crystal & symmetry & functional & result \\
\hline
B2 Sc6 Sn1 Tl1 & Fm$\bar{3}$m, cubic & r2SCAN meta-GGA & volume of the conventional unit cell (Z = 4) 811.9 Å³ \\
C4 Hf1 Sn1 Ti2 & P3m1, trigonal & SevenNet-0 (machine-learned potential) & volume of the conventional unit cell (8 atoms) 116.1 Å³ \\
lanthanum copper oxyselenide & P4/nmm, tetragonal & AM05 & volume of the conventional unit cell (8 atoms) 141.9 Å³; volume per atom 17.74 Å³ \\
Al5P3AsSb & R3m & r2SCAN+SOC & volume of the conventional unit cell (hexagonal axes, 30 atoms) 678.7 Å³ \\
GeSiO4 & C2 & DFT (PBE) & volume of the conventional unit cell 387.0 Å³; number of atoms in the cell 24 \\
Cd1 F6 Rb2 Tl1 & I4/m, tetragonal & r2SCAN meta-GGA & volume of the conventional unit cell (Z = 2) 367.8 Å³; volume per atom 18.39 Å³ \\
Co4 Ir2 Mo1 W1 & Amm2, orthorhombic & DFT (PBEsol) & volume of the conventional unit cell (16 atoms) 197.5 Å³ \\
S3 Sb4 Se3 & Pmn2$_{1}$, orthorhombic & PBE+D3(BJ) & volume of the conventional unit cell 500.5 Å³; number of formula units Z 2 \\
Cd3 Mg2 S3 Se2 & R3m, rhombohedral & r2SCAN meta-GGA & volume of the conventional unit cell (hexagonal axes) 769.7 Å³; number of formula units Z 3 \\
Bi2 O2 Pb5 & P4/mmm, tetragonal & SCAN & volume of the conventional unit cell 239.0 Å³; number of formula units Z 1 \\
As1 Cl1 Hg2 & R3m, rhombohedral & DFT-LDA & volume of the conventional unit cell (hexagonal axes, 12 atoms) 343.8 Å³ \\
SnCdZn4O6 & Cm & SevenNet-l3i5 (machine-learned potential) & volume of the conventional unit cell (Z = 2) 337.8 Å³ \\
Cr1 Rh7 & Fm$\bar{3}$m, cubic & r2SCAN meta-GGA & volume of the conventional unit cell (32 atoms) 437.4 Å³ \\
H3 K2 Rb1 & Immm, orthorhombic & r2SCAN meta-GGA & volume of the conventional unit cell 289.6 Å³; number of formula units Z 2 \\
Mn1 Ni12 Pd3 & P4/mmm, tetragonal & r2SCAN meta-GGA & volume of the conventional unit cell (Z = 1) 185.9 Å³ \\
Cu1 Ni4 Sn2 Y1 & R$\bar{3}$m, rhombohedral & r2SCAN meta-GGA & volume of the conventional unit cell (hexagonal axes) 374.6 Å³; number of formula units Z 3 \\